First-principles data

PBE0 predicts that CaHf(BO3)2 (space group R-3) has a net moment of 0.00 μB/atom.